Simulation summary

VY3O6 (space group Cmc2_1, #36) (at 600 K) was studied in r2SCAN+U, where its cubic-to-harmonic force ratio in percent at classical thermal displacements equals 21, its percentage share of four-phonon interactions in the scattering of heat-conducting phonons equals 9 and its percentage of κ_lat carried by phonon coherences equals 28.